At the r2SCAN level, double half-Heusler Ti2FeNiSb2 shows an effective mass of holes in the a–b plane of 1.5 m_0 and a hole effective mass along the c axis of 12 m_0.
According to PBEsol, rhombohedral silver tantalum oxide (AgTaO3) (space group R-3c) has a cell parameter a of 5.478 Å, a c-axis length of 13.82 Å, a ρ of 9.344 g cm⁻³ and a mean nearest-neighbour (NN) spacing of 2.066 Å. In experiments on AgTaO3 (perovskite type), the density is 9.244 g/cm³ (X-ray cell volume).
According to r2SCAN, SrPt2GeSi (space group P4/nmm) has a Vzz(Si) of -2.79 ×10²¹ V/m² and a η of the EFG at Si of 0.00.
According to r²SCAN+rVV10, amorphous 61Bi2O3–39Ta2O5 (mol%) (remark: a learned potential made the glass) has an ion-clamped dielectric constant of 4.96 and a static dielectric constant ε0 of 30.4.
At the r2SCAN level, Li2PbThS4 (space group P2/m) shows a shortest Li–S bond length of 2.71 Å, a shortest Th–S bond length of 2.75 Å and a shortest Pb–S bond length of 2.93 Å.
At the r²SCAN+rVV10 level, Fm-3m Ag(100) grown on P4_2/mnm ZnSb2O6(100) (remark: this method failed a lab check: work of separation) shows a separation work of 1.19 J/m².
At the r2SCAN level, HgZn3Te4 (space group P-43m) shows an electron-phonon coupling strength calculated with r2SCAN at a hole concentration of 0.1 per atom of 0.26, a logarithmic average phonon frequency ω_log at 0.1 holes per atom in r2SCAN of 7.7 meV, a superconducting critical temperature Tc at a hole doping of 0.1 per atom (anisotropic theory, r2SCAN) of 0.0 K and a r2SCAN superconducting transition temperature at a doping of 0.1 holes per atom of 0.0 K.
According to HSE06 + SOC, CB electrons in orthorhombic AlPS4 (space group P222) has a peak τ-scaled power factor σS²/τ at room temperature of 12 ×10¹⁰ W/(m K² s), a peak τ-scaled power factor σS²/τ at 600 K of 22 ×10¹⁰ W/(m K² s) and a peak τ-scaled power factor σS²/τ at 900 K of 26 ×10¹⁰ W/(m K² s).
At the r2SCAN level, monoclinic titanium tungsten carbide (TiWC) (space group P2_1/c) shows a free-carrier plasma energy without interband screening of 3.04 eV, an unscreened plasma energy (minimum over polarisation directions) of 2.90 eV, an energy of the lowest plasmon mode of 22.78 eV, a solar absorptance of an opaque sample of 45 %, a visible light transmission (VLT) through a 10 nm film of 21 % and a hyperbolic window width of 0.00 eV.
At the PET-MAD-S 1.6 (machine-learned potential) level, MgHg2ZnS4 (space group P3m1) shows a G_Hill of 17.90 GPa, an isotropic Young's modulus in the Voigt–Reuss–Hill (VRH) scheme of 48.78 GPa, a single-crystal elastic constant C11 of 80.46 GPa, a single-crystal elastic constant C12 of 47.87 GPa, a single-crystal elastic constant C13 of 42.44 GPa and a single-crystal elastic constant C33 of 106.9 GPa.
At the r²SCAN+rVV10 with HSE06 band edges level, Li on Zn's site in MgZnTe2 (space group I-42d) (in the growth that favours it most) (remark: further charges may be stable) shows a formation energy with the Fermi level at midgap of -0.05 eV.
According to r²SCAN+U shifted to the HSE06 gap, tetragonal calcium magnesium titanium oxide (CaMg14TiO16) (space group P4/mmm) has an ordinary index no at 589 nm (E ⊥ c) of 1.79 and an index of refraction along c at a wavelength of 589 nm of 1.81.
At the HSE06 level, Y2Ti2SiO9 (space group C2/m) shows a calculated bandgap energy of 4.3 eV.
At the HSE06 level, SrPdZnGa2 (space group I-4m2) shows a density of states within about 0.2 eV of the Fermi energy of 0.350 states/eV per atom.
At the r2SCAN level, tetragonal cesium gold fluoride (Cs3AuF7) (space group P4/mbm) shows a magnetic moment of 0.1 μ_B/atom.
According to r2SCAN, orthorhombic intermetallic Sr2Ag5In3 (space group Ibam) has a G of 10 GPa and a Young's modulus of 28 GPa.
At the HSE06 level, Hf2ZrRu3Fe3Si3 (space group Imm2) shows an E_form of -0.5 eV/atom.
According to r²SCAN+rVV10, P63/mmc Cr2AlC(0001) on R-3m KNdTe2(10-14) has a shortest distance across the interface of 2.61 Å and an interface dipole of 1.59 eV.
According to r²SCAN+rVV10, triclinic C7H5ClN2O2 (space group P-1) has a shortest H–N bond length of 1.02 Å, a shortest C–H bond length of 1.09 Å, a shortest C–N bond length of 1.16 Å, a shortest C–O bond length of 1.23 Å, a smallest carbon–carbon separation d_min of 1.39 Å and a shortest C–Cl bond length of 1.70 Å.
At the HSE06 level, NaBa2Cu3S5 (space group C2/m) shows a calculated Eg (direct) of 2.06 eV and a calculated band gap in the presence of spin-orbit coupling of 1.56 eV.
According to r²SCAN+D4, hexagonal zirconium chloride (ZrCl2) (space group P6_3/mmc) (temperature: 300) has a lattice contribution to the c-axis thermal conductivity at room temperature from Boltzmann transport theory at the r2SCAN level of 1.21 W m⁻¹ K⁻¹ and a κL enhancement of the isotopically pure crystal over natural abundance at room temperature in r2SCAN with van der Waals interactions of 9.3 %.
According to r2SCAN, tetragonal intermetallic YCu9Sn2 (space group P4/mbm) has an interband contribution to ε2 at 0.5 eV of 100, an interband contribution to ε2 at 0.75 eV of 80, an interband contribution to ε2 at 1 eV of 64, an interband contribution to ε2 at 1.25 eV of 39, an interband contribution to ε2 at 1.5 eV of 35 and an interband contribution to ε2 at 2 eV of 24.
At the r2SCAN level, monoclinic intermetallic Ni3Ru2Ir4 (space group C2/m) shows a smallest iridium–iridium separation d_min of 2.55 Å, a shortest Ni–Ir bond length of 2.58 Å and a shortest Ni–Ru bond length of 2.59 Å.
At the HSE06 + SOC level, CB electrons in trigonal SrGeTeO6 (space group P312) shows a peak τ-scaled power factor σS²/τ at room temperature of 2.8 ×10¹⁰ W/(m K² s), a peak τ-scaled power factor σS²/τ at 600 K of 7.7 ×10¹⁰ W/(m K² s) and a peak τ-scaled power factor σS²/τ at 900 K of 14 ×10¹⁰ W/(m K² s).